DFT results

With r2SCAN, we obtain for intermetallic BaRhSn (space group P2$_1$/c, #14) a mean interband ε2 from 800 to 2500 nm of 24.
With r2SCAN, we obtain for Ag$_5$Au$_6$Sb (silver gold antimonide) (space group Immm, #71) a colour CIELAB (L*) of 87, a colour CIELAB (a*) of 0.00, a colour CIELAB (b*) of 10 and a colour CIELAB (C*) of 10.
With HSE06, we obtain for a fluorine monovacancy ($\mathrm{v_{F}}$) in V$_3$Ba$_5$O$_{12}$F (space group P6$_3$/m, #176) a transition level above valence band (+1/0) of 4.69 eV, a transition level below conduction band (+1/0) of 0.99 eV, a transition level above valence band (0/-1) of 5.56 eV and a transition level below conduction band (0/-1) of 0.13 eV.
Calculations on intermetallic YPdAuAg (space group F222, #22) with r2SCAN (remark: doubtful: it relaxed to a cell whose proportions differ from the given one's by over 8%) yield a volume of 19.0 Å³/atom.
Calculations on an oxygen monovacancy ($\mathrm{V_{O}}$) in amorphous Nb–O (28.6 at.% Nb and 71.4 at.% O) (mean over sites) with HSE06 (remark: this method failed its lab check; a learned potential made the glass; only 2 of 6 sites gave a value) yield an effective correlation energy U (charge +1) of -0.10 eV.
With r2SCAN, we obtain for diphosphorus pentaselenide (space group P-1, #2) (no spin) a density of 3.41 g/cm³ and a cohesive energy of 2.79 eV/atom.
With r2SCAN+rVV10, we obtain for SrFeB (space group P4/nmm) a states at the Fermi level of 0.49 per eV per atom.
Calculations on CsSrVO$_4$ (cesium strontium vanadium oxide) (space group P2$_1$/m, #11) with r2SCAN (remark: elastically unstable) yield an elastic constant (C11) of 75.2 GPa, an elastic constant (C12) of 14.5 GPa, an elastic constant (C13) of 16.5 GPa, an elastic constant (C22) of 41.1 GPa, an elastic constant (C23) of 15.6 GPa and an elastic constant (C33) of 46.1 GPa.
With HSE06, we obtain for zinc silicofluoride (space group R-3, #148) a volume of 11.8 Å³/atom.
With r2SCAN, we obtain for intermetallic Ca$_4$Zn (space group P-42$_1$c, #114) an electrons per atom (filled shells, Zn 3d) of 10 and a band centre from the Fermi level (filled shells, Zn 3d) of -7.20 eV.
With r2SCAN+rVV10, we obtain for Ga$_2$Mg$_2$PN$_5$ (space group Pca2$_1$, #29) a density of 4.36 g/cm³, an energy above competing phases of 45 meV/atom and a cohesive energy of 4.67 eV/atom.
Calculations on a (110) slab of CsP$_7$ (cesium phosphide) (space group Pbcm, #57) (terminated by 2 Cs, with P beneath) with r2SCAN+rVV10 yield an outer atoms move out from slab middle (Cs) of -0.34 Å.